DFT results

Within PBEsol, In$_{3}$Rh$_{2}$Sc$_{3}$ (space group #189) is found to have a volume of the unit cell of 153.6 Å³ and a number of atoms in the cell of 8.
Within PBE, cementite (iron carbide) (space group #62) is found to have a volume of the unit cell (Z = 4) of 151.2 Å³ and a volume per atom of 9.450 Å³.
CoP$_{2}$Ru (space group #4) was studied in r²SCAN, where its volume of the unit cell (16 atoms) equals 200.2 Å³ and its volume per atom equals 12.51 Å³.
CaInLa$_{2}$N (space group #123) was studied in MS-B86bl, where its volume of the unit cell equals 131.6 Å³ and its number of formula units Z equals 1.
Within r²SCAN+rVV10, NTeU (space group #129) is found to have a volume of the unit cell (Z = 2) of 122.3 Å³ and a volume per atom of 20.39 Å³.
PbSe (lead selenide) (space group #156) was studied in LDA, where its volume of the unit cell (Z = 1) equals 56.29 Å³.
As$_{4}$Sb$_{2}$Y$_{3}$Zr$_{3}$ (space group #2) was studied in r²SCAN, where its volume of the unit cell (Z = 1) equals 286.0 Å³.
Within r²SCAN+U, Ca$_{7}$Cu$_{8}$NiO$_{16}$ (space group #38) is found to have a volume of the unit cell (Z = 2) of 743.7 Å³.
Within PBEsol, Cr$_{2}$K$_{3}$LiO$_{8}$ (space group #164) is found to have a volume of the unit cell of 204.3 Å³ and a number of formula units Z of 1.
Within r²SCAN, Sc$_{4}$Se$_{3}$Si (space group #139) is found to have a volume of the unit cell (Z = 2) of 327.0 Å³.
Mg$_{3}$O$_{8}$Sn$_{2}$Zn (space group #166) was studied in PBE, where its volume of the unit cell (hexagonal axes) equals 493.0 Å³ and its number of formula units Z equals 3.
Within r²SCAN, CuPtRh$_{6}$ (space group #12) is found to have a volume of the unit cell of 219.0 Å³ and a number of formula units Z of 2.
InO$_{3}$Sc (space group #185) was studied in r²SCAN, where its volume of the unit cell equals 378.3 Å³ and its number of formula units Z equals 6.
Within HSE06, Mg3Nb6O11 (space group P-3m1) is found to have a volume of the unit cell (Z = 1) of 234.2 Å³.
AsGaInSb (space group #123) was studied in LDA, where its volume of the unit cell equals 89.62 Å³ and its number of formula units Z equals 1.
AlRhSr$_{2}$ (space group #160) was studied in LDA, where its volume of the unit cell (hexagonal axes) equals 368.3 Å³ and its number of formula units Z equals 3.
Within r²SCAN, FePt4Ag (space group P4/mmm) is found to have a volume of the unit cell (Z = 1) of 90.72 Å³.
Within PBEsol, Cl$_{6}$Rb$_{3}$Sc (space group #225) is found to have a volume of the unit cell of 1323 Å³, a number of atoms in the cell of 40 and a volume per atom of 33.06 Å³.
Within r²SCAN, BCMo$_{2}$Nb (space group #63) is found to have a volume of the unit cell of 240.2 Å³ and a number of atoms in the cell of 20.
Within TM, Sb$_{2}$Zn (space group #98) is found to have a volume of the unit cell (Z = 4) of 315.5 Å³ and a volume per atom of 26.29 Å³.
GaSc$_{6}$Te$_{2}$ (space group #189) was studied in PET-OMat-S (machine-learned potential), where its volume of the unit cell (9 atoms) equals 203.9 Å³.
Within HSE06, CaO$_{12}$Pb$_{2}$SnTlV$_{3}$ (space group #2) is found to have a volume of the unit cell (40 atoms) of 686.4 Å³.
BaCaLi$_{2}$Sb$_{2}$ (space group #164) was studied in PET-OMat-S (machine-learned potential), where its volume of the unit cell equals 169.3 Å³ and its number of atoms in the cell equals 6.
Within PET-MAD-S 1.6 (machine-learned potential), K3Ag3As2 (space group R-3m) is found to have a volume of the unit cell (hexagonal axes) of 665.3 Å³ and a number of formula units Z of 3.